DFT results

With r2SCAN+U, we obtain for LiMn5O6 [C2/m] a net magnetic moment per f.u. of 0.00 μB.
With r2SCAN+rVV10, we obtain for cubic LaPd3S4 [Pm-3n] a net moment of 0.00 μB/formula unit.
Calculations on trigonal Hf3MoZn2 [P-3m1] with DFT-r2SCAN yield a magnetic moment of 0.00 μB/formula unit.
Calculations on CaGaO(BO3) [Ccc2] with DFT-r2SCAN yield a net magnetic moment of 0.00 μB/formula unit.
With DFT-PBE, we obtain for monoclinic VCo4Ni3Al18 [Cm] a net moment per formula unit of 0.00 μB.
Calculations on orthorhombic AlHfVO6 [Pna2_1] with r2SCAN+rVV10 yield a magnetic moment of 0.00 μB per formula unit.
With DFT-PBEsol, we obtain for monoclinic FePdTe4 [P2/m] (remark: other calculations of this phase find no net moment) a magnetic moment per formula unit of 0.59 μB.
Calculations on Ni6IrPt [P4/mmm] with DFT (LDA) yield a total spin moment of 3.41 μB/formula unit.
Calculations on Li6V2OF11 [P1] with r2SCAN+U yield a total magnetic moment of 3.0 μB/formula unit.
With DFT-r2SCAN, we obtain for triclinic TlAu(NO2)2 [P-1] a net moment per formula unit of 0.00 μB.
With DFT-HSE06, we obtain for tetragonal Ba2PbWO6 [I4/m] a total spin moment per formula unit of 0.00 μB.
Calculations on tetragonal Ti8Co3Cu5 [P4mm] with mBEEF (remark: another spin order may be lower) yield a magnetic moment of 3.66 μB per formula unit.
Calculations on trigonal NiSi3P [P-3m1] with DFT-r2SCAN yield a total magnetic moment of 0.00 μB/formula unit.
With DFT-r2SCAN, we obtain for CrPd2Pt [I-4m2] a magnetic moment of 0.00 μB per formula unit.
With DFT-r2SCAN, we obtain for orthorhombic TiNiH3 [Cmcm] a magnetic moment of 0.00 μB/formula unit.
With DFT-r2SCAN, we obtain for tetragonal Mn6ZnSnN2 [P4/mmm] (remark: another spin order may be lower) a total magnetic moment per formula unit of 20.52 μB.
With BEEF-vdW, we obtain for tetragonal Cs2RhCl4IBr [I4mm] (remark: another spin order may be lower) a net moment per formula unit of 1.00 μB.
Calculations on BaLaPd2 [Pmmn] with r2SCAN+rVV10 yield a total magnetic moment per formula unit of 0.00 μB.
With MS1, we obtain for Ba4MnCuSi6 [Fmm2] (remark: not the ground state) a total magnetic moment of 4.25 μB/formula unit.
With r2SCAN+rVV10, we obtain for monoclinic K3In4Bi4 [C2/m] a net moment of 0.00 μB/formula unit.
With DFT-r2SCAN, we obtain for MoPO5 [C2/c] (remark: another spin order may be lower) a magnetic moment of 1.00 μB/formula unit.
Calculations on orthorhombic Nb3ZnN [Cmcm] with DFT-r2SCAN yield a total magnetic moment of 0.00 μB per formula unit.
Calculations on ZnBe2Te3 [Cmc21] with r2SCAN+rVV10 yield a total moment μ_tot of 0.00 μB per formula unit.
With PBE+U, we obtain for rhombohedral Cs4Mn3CoF12 [R-3m] (remark: another spin order may be lower) a magnetic moment of 2.0 μB per formula unit.
Calculations on tetragonal BeSiP2 [I-42d] with DFT-r2SCAN yield a total spin moment of 0.00 μB/formula unit.
With r2SCAN+U, we obtain for monoclinic Zn2NiSeO6 [C2/c] (remark: the magnetic order is undecided) a net magnetic moment of 2.0 μB/formula unit.
Calculations on rock salt CrN with DFT-PBE (remark: in its own antiferromagnetic order) yield a total spin moment of 0.00 μB/formula unit.
With GAM, we obtain for rhombohedral RuNi2Cu [R3m] (remark: doubtful; another spin order may be lower) a magnetic moment per formula unit of 1.75 μB.
With DFT-r2SCAN, we obtain for monoclinic GeRuO4 [C2/m] a magnetic moment per formula unit of 0.00 μB.
With r2SCAN+rVV10, we obtain for triclinic (NH4)3CsSn4Cl12 [P1] a net magnetic moment of 0.00 μB per formula unit.
Calculations on rhombohedral Pt2Ti13N12 [R-3m] with DFT-r2SCAN yield a total spin moment of 0.00 μB/formula unit.
Calculations on MnAl3 [Fmmm] with BLYP (remark: another spin order may be lower) yield a magnetic moment per formula unit of 1.76 μB.